r2SCAN+rVV10 gives La2PtAu [Fm-3m] a ΔH_f of -0.95 eV per atom.

rev-vdW-DF2 gives KAsS2 [C2/c] a ΔH_f of -0.70 eV per atom.

r²SCAN gives Ca2TiGeO6 [P21/c] a ΔH_f of -2.97 eV per atom.

r2SCAN+D4 predicts that Sc3AsO6 [P-3] has a ΔH_f of -3.22 eV per atom.